Calculations on N3Sc2Y (P-3m1, No. 164) with PBE yield a frequency of the lowest Γ-point optical mode (negative values denote imaginary frequencies) of 143.7 cm⁻¹.
Calculations on B1 barium sulphide (+2.4% (001) biaxial strain, out-of-plane dimension fixed) with PBEsol yield a frequency of the lowest Γ-point optical mode (negative values denote imaginary frequencies) of 118.6 cm⁻¹.
Calculations on half-Heusler LuNiSb (F-43m, No. 216) with PBE yield a frequency of the lowest Γ-point optical mode (negative values denote imaginary frequencies) of 153.0 cm⁻¹.
With MACE-MPA-0 (machine-learned potential), we obtain for Cu2NiPt (F-43m, No. 216) a frequency of the lowest Γ-point optical mode (negative values denote imaginary frequencies) of 133.5 cm⁻¹.
Calculations on Ti4V2CN (P-3m1) with SevenNet-0 (machine-learned potential) yield a frequency of the lowest Γ-point optical mode (negative values denote imaginary frequencies) of 46.43 cm⁻¹.
With PET-OMat-S (machine-learned potential), we obtain for aluminium arsenate (P-421m, No. 113) a frequency of the lowest Γ-point optical mode (negative values denote imaginary frequencies) of -26.02 cm⁻¹.
Calculations on NRuW (R3m, No. 160) with SevenNet-l3i5 (machine-learned potential) yield a frequency of the lowest Γ-point optical mode (negative values denote imaginary frequencies) of -154.8 cm⁻¹.
Calculations on Al2NP (Pmc21, No. 26) with PET-OMat-S (machine-learned potential) yield a frequency of the lowest Γ-point optical mode (negative values denote imaginary frequencies) of 129.3 cm⁻¹.
With PET-OMAD-S (machine-learned potential), we obtain for Al2GaN4Sc (R-3m, No. 166) a frequency of the lowest Γ-point optical mode (negative values denote imaginary frequencies) of 129.7 cm⁻¹, a directionally averaged lattice thermal conductivity κ_L at room temperature of 10.81 W/mK, a κ_lat ⊥ c at room temperature of 12.86 W/mK, a lattice thermal conductivity parallel to c (300 K) of 6.702 W/mK and an isotopically pure lattice thermal conductivity κ_pure at room temperature, averaged over x, y and z of 10.84 W/mK.
With r2SCAN, we obtain for Mo3Ti (Cmmm, No. 65) a frequency of the lowest Γ-point optical mode (negative values denote imaginary frequencies) of 108.4 cm⁻¹.
Calculations on MgSiAs2 (R-3m) (+3% biaxial strain in the (0001) plane, other dimensions held) with PBE yield a frequency of the lowest Γ-point optical mode (negative values denote imaginary frequencies) of 100.6 cm⁻¹.
With PBEsol, we obtain for Cs2SiF6 (Fm-3m) a frequency of the lowest Γ-point optical mode (negative values denote imaginary frequencies) of 63.09 cm⁻¹.
With MACE-MPA-0 (machine-learned potential), we obtain for AlCuTi2 (P4/mmm, No. 123) a frequency of the lowest Γ-point optical mode (negative values denote imaginary frequencies) of 151.5 cm⁻¹.
Calculations on AgGeNi2 (Fm-3m, No. 225) with PBEsol yield a frequency of the lowest Γ-point optical mode (negative values denote imaginary frequencies) of 157.5 cm⁻¹.
Calculations on C2SiTi (P3m1, No. 156) (ε_[0001] = +1%, uniaxial) with r2SCAN yield a frequency of the lowest Γ-point optical mode (negative values denote imaginary frequencies) of 203.4 cm⁻¹.
Calculations on AgRu (R-3m, No. 166) with PBEsol yield a frequency of the lowest Γ-point optical mode (negative values denote imaginary frequencies) of 109.3 cm⁻¹.
With PBEsol, we obtain for Au2InSb (P-6m2, No. 187) a frequency of the lowest Γ-point optical mode (negative values denote imaginary frequencies) of 56.72 cm⁻¹, a ρ_ab (phonon-limited, 300 K) of 12.65 μΩ cm, a phonon-limited resistivity along the c axis at room temperature of 19.01 μΩ cm, a dimensionless electron–phonon coupling λ_el-ph of 0.482 and a mean free path of electrons at room temperature of 9.419 nm.
With PET-OMAD-S (machine-learned potential), we obtain for Pb2ZnTe3 (P-3m1) a frequency of the lowest Γ-point optical mode (negative values denote imaginary frequencies) of 15.89 cm⁻¹.
Calculations on rock salt lead(II) selenide (Fm-3m, No. 225) (biaxially strained by -0.8% in the (001) plane) with LDA yield a frequency of the lowest Γ-point optical mode (negative values denote imaginary frequencies) of 40.06 cm⁻¹.
Calculations on CNbSiW (Pmm2, No. 25) with PET-OMat-S (machine-learned potential) yield a frequency of the lowest Γ-point optical mode (negative values denote imaginary frequencies) of 117.2 cm⁻¹.
Calculations on AlBPSb (P3m1, No. 156) with PBEsol yield a frequency of the lowest Γ-point optical mode (negative values denote imaginary frequencies) of 84.69 cm⁻¹.
With PBEsol, we obtain for Al4Pt (I4/mmm, No. 139) a frequency of the lowest Γ-point optical mode (negative values denote imaginary frequencies) of 72.95 cm⁻¹, a ρ_ab (phonon-limited, 300 K) of 6.611 μΩ cm, a phonon-limited resistivity along the c axis at room temperature of 13.48 μΩ cm, a dimensionless electron–phonon coupling λ_el-ph of 0.448 and a mean free path of electrons at room temperature of 13.08 nm.
With EAM (force field), we obtain for CoCu2Ti (P4mm, No. 99) (remark: doubtful: it relaxed to a cell whose proportions differ from the given one's by over 8%) a frequency of the lowest Γ-point optical mode (negative values denote imaginary frequencies) of 172.4 cm⁻¹.
With SevenNet-l3i5 (machine-learned potential), we obtain for tetragonal diplatinum silicide (at 1.5 GPa) (remark: doubtful: this method may have relaxed the cell to another structure than the given one) a frequency of the lowest Γ-point optical mode (negative values denote imaginary frequencies) of 129.9 cm⁻¹.